Calculated properties

With DFT-r2SCAN, we obtain for HoSH (P-6m2) a cell volume V (Z = 1) of 44.58 Å³ and a volume per atom of 14.86 Å³.
Calculations on SrSc2Se4 (Fd-3m) with DFT-PBEsol yield a cell volume V (56 atoms) of 1574 Å³.
With r²SCAN+rVV10, we obtain for SnAl2As2 (P3m1) a cell volume V (80 atoms) of 1910 Å³.
With rev-vdW-DF2, we obtain for SbAs9Cl26 (P1) a cell volume V (36 atoms) of 1019 Å³ and a volume per atom of 28.30 Å³.
Calculations on defect chalcopyrite In2HgSe4 with LAK yield a cell volume V (Z = 2) of 435.3 Å³.
Calculations on FeRhCaAs2 (F222) with DFT-PBEsol yield a cell volume V (20 atoms) of 338.5 Å³.
Calculations on Sb3AsO4F4 (P1) with r²SCAN+D3(BJ)-ATM yield a cell volume V (12 atoms) of 205.6 Å³.
Calculations on Au4S (Pm) with r²SCAN+rVV10 yield a cell volume V of 1478 Å³ and a number of formula units Z of 15.
With PET-MAD-S 1.6 (machine-learned potential), we obtain for MoVC (I-4m2) a cell volume V (12 atoms) of 142.4 Å³.
Calculations on MoNaF6 (C2/m) with r²SCAN+U yield a cell volume V (Z = 2) of 265.1 Å³.
With r²SCAN+rVV10, we obtain for Cr2W (P63/mmc) a cell volume V of 154.0 Å³ and a number of atoms in the cell of 12.
With DFT-PBEsol, we obtain for chalcopyrite CuGaSe2 (I-42d) a cell volume V (16 atoms) of 347.4 Å³.